Calculated properties

Pb4Ti2ZrSnO12 in Fmm2; r²SCAN; cell volume V (80 atoms): 1079 Å³; volume per atom: 13.48 Å³
N2O4 in P21/c; r2SCAN+rVV10; cell volume V (Z = 2): 145.9 Å³; volume per atom: 12.16 Å³